DFT results

Within r2SCAN meta-GGA, Pr3IrO7 in Cmcm, no. 63 is found to have a conventional cell volume of 627.0 Å³, a number of atoms in the cell of 44 and a volume per atom of 14.25 Å³.
CuSnO2 in P4mm, no. 99 was studied in PBE+D3(BJ), where its conventional cell volume (4 atoms) equals 61.20 Å³.
Within r2SCAN+rVV10, LaAlSiS5 in Cc is found to have a conventional cell volume (Z = 4) of 681.9 Å³ and a volume per atom of 21.31 Å³.
Mg3Cu5O8 in Pm, no. 6 was studied in SevenNet-0 (machine-learned potential), where its conventional cell volume (Z = 1) equals 190.1 Å³.
Within GFN1-xTB (tight binding), Zr4Se3S5 in Cm, no. 8 (remark: doubtful: it relaxed to a cell whose proportions differ from the given one's by over 8%) is found to have a conventional cell volume of 547.0 Å³, a number of formula units Z of 2 and a volume per atom of 22.79 Å³.
barium polonide in F-43m, no. 216 was studied in HSEsol, where its conventional cell volume (Z = 4) equals 491.0 Å³.
Heusler ScCu2In in Fm-3m, no. 225 was studied in DFT-LDA, where its conventional cell volume (16 atoms) equals 242.2 Å³.
Within r2SCAN+rVV10, CdIn2GeN4 in I-42m is found to have a conventional cell volume (Z = 2) of 227.4 Å³.
PbSnS2 in C2/m was studied in r2SCAN meta-GGA, where its conventional cell volume equals 409.7 Å³, its number of formula units Z equals 4 and its volume per atom equals 25.61 Å³.
Sn3SiO8 in R-3, no. 148 was studied in GGA-PBE, where its conventional cell volume (hexagonal axes) equals 375.9 Å³ and its number of formula units Z equals 3.
SrTeSO6 in R3 was studied in r2SCAN+D3(BJ), where its conventional cell volume (hexagonal axes) equals 578.0 Å³, its number of formula units Z equals 3 and its volume per atom equals 21.41 Å³.
half-Heusler HfPtPb in F-43m was studied in HSE06 hybrid DFT, where its conventional cell volume (12 atoms) equals 262.9 Å³.
Within MACE-MPA-0 (machine-learned potential), Li2TaNbO6 in R-3, no. 148 is found to have a conventional cell volume (hexagonal axes) of 330.7 Å³ and a number of formula units Z of 3.
Within HISS, PtRhCu10 in C2/m, no. 12 is found to have a conventional cell volume of 296.6 Å³ and a number of formula units Z of 2.
Within GGA-PBEsol, ordered Ba0.5Sr0.5Sn0.75Si0.25 in Imm2, no. 44 is found to have a conventional cell volume of 546.7 Å³, a number of atoms in the cell of 16 and a volume per atom of 34.17 Å³.
Within r2SCAN+U, Zn3MnS4 in I-42m, no. 121 is found to have a conventional cell volume of 324.3 Å³, a number of atoms in the cell of 16 and a volume per atom of 20.27 Å³.
VFeP in Pnma, no. 62 was studied in r2SCAN meta-GGA, where its conventional cell volume (12 atoms) equals 135.1 Å³.
Dy2ZrS5 in Pnma, no. 62 was studied in r2SCAN meta-GGA, where its conventional cell volume equals 649.3 Å³ and its number of formula units Z equals 4.
Ti2RhPtGa2 in P-6m2, no. 187 was studied in MS-PBEl, where its conventional cell volume equals 89.12 Å³ and its number of atoms in the cell equals 6.
Within PET-OMAD-S (machine-learned potential), SbNO in I212121, no. 24 is found to have a conventional cell volume of 240.9 Å³ and a number of formula units Z of 4.
Within GGA-PBEsol, K2PdSe2 in Immm, no. 71 is found to have a conventional cell volume of 264.8 Å³, a number of atoms in the cell of 10 and a volume per atom of 26.48 Å³.
Within r2SCAN+rVV10, Sc2Te in P-3m1, no. 164 is found to have a conventional cell volume (9 atoms) of 234.9 Å³ and a volume per atom of 26.10 Å³.
galena (lead sulphide) was studied in DFT-LDA, where its conventional cell volume (Z = 4) equals 198.7 Å³.
Within r2SCAN meta-GGA, In2Ga3As2N3 in C2, no. 5 is found to have a conventional cell volume of 338.7 Å³ and a number of atoms in the cell of 20.